Computed values

When Mg on In's site in BiInSe3 (R3m) is calculated with DFT-HSE06, the acceptor ionization energy (0/-1) is 0.00 eV and the trap depth E_c − E_t (0/-1) is 1.22 eV.

When C16H16CuN2O5 (P-1, #2) is calculated with DFT-HSE06, the maximum magnitude of the atomic-sphere moment μ(Cu) is 0.74 μ_B.

We ran PET-MAD-S 1.6+D3(BJ) (machine-learned potential) on Sr2MgZnP2F2 (P21/m, #11) ((2+2) SL) and found that its shear modulus (VRH average) is 37.55 GPa, its E_Hill is 94.20 GPa, its ν_VRH is 0.254, its speed of sound (longitudinal, polycrystalline) is 5.286 km s⁻¹, its transverse wave speed c_T in a polycrystalline solid is 3.034 km s⁻¹ and its Debye temperature from elastic wave velocities is 378.9 K.

We ran DFT-r2SCAN on CuAsP (P21/c, #14) and found that its atomic volume is 17.8 A^3/atom.